| compound | symmetry | functional | result |
|---|---|---|---|
| La₄InGa₂ | R-3m, #166 | DFT-r2SCAN | La–Ga nearest-neighbor distance 3.10 Å; La–In nearest-neighbor distance 3.35 Å |
| LiSn₂BrCl₄ | C2/m, #12 | r2SCAN+rVV10 | Li–Cl nearest-neighbor distance 2.54 Å; Sn–Cl nearest-neighbor distance 2.76 Å; Sn–Br nearest-neighbor distance 3.09 Å |
| CaRuGa₅ | P4/mmm, #123 | DFT-r2SCAN | Ru–Ga nearest-neighbor distance 2.54 Å; minimum Ga–Ga interatomic distance 2.65 Å; Ca–Ga nearest-neighbor distance 3.00 Å |
| Ni2IrSb6 | P-31m | DFT-r2SCAN | Ni–Sb nearest-neighbor distance 2.53 Å; Ir–Sb nearest-neighbor distance 2.65 Å |
| Zr3Cu2Ga4 | C2/m | DFT-r2SCAN | Cu–Ga nearest-neighbor distance 2.37 Å; Zr–Ga nearest-neighbor distance 2.86 Å |
| Rb₂NaNiBr₆ | R-3m, #166 | r2SCAN+U+rVV10 | Ni–Br nearest-neighbor distance 2.51 Å; Na–Br nearest-neighbor distance 2.80 Å; Rb–Br nearest-neighbor distance 3.68 Å |
| double perovskite LiLa₂MoO₆ | - | r2SCAN+U | Mo–O nearest-neighbor distance 1.92 Å; Li–O nearest-neighbor distance 2.12 Å; La–O nearest-neighbor distance 2.39 Å |
| LiRhH₃ | Pm-3m, #221 | DFT-r2SCAN | Rh–H nearest-neighbor distance 1.70 Å; Li–H nearest-neighbor distance 2.40 Å |
| Y6Zn2In | Immm | DFT-r2SCAN | minimum Zn–Zn interatomic distance 2.50 Å; Y–Zn nearest-neighbor distance 2.86 Å; Y–In nearest-neighbor distance 3.16 Å |
| AgBiMo₂O₈ | I-4m2, #119 | DFT-r2SCAN | Mo–O nearest-neighbor distance 1.77 Å; Bi–O nearest-neighbor distance 2.37 Å; Ag–O nearest-neighbor distance 2.42 Å |
| LaTiSn₃ | P6₃/mmc, #194 | DFT-r2SCAN | Ti–Sn nearest-neighbor distance 2.77 Å; La–Sn nearest-neighbor distance 3.47 Å |
| Y4FeAg | C2/c | DFT-r2SCAN | Y–Fe nearest-neighbor distance 2.79 Å; Y–Ag nearest-neighbor distance 3.05 Å |